Calculated properties

## orthorhombic La2AuAs (space group Cmcm)
r2SCAN+rVV10 results
energy above the hull (EAH): 44 meV/atom
crystal binding energy relative to isolated atoms: 5.14 eV per atom
electronic density of states at the Fermi level N(EF): 0.59 per eV per atom
unenhanced Sommerfeld coefficient γ: 5.56 mJ/(mol K²)
theoretical density: 7.99 g/cm³
formation energy E_f calculated with spin–orbit coupling (SOC): -1.323 eV per atom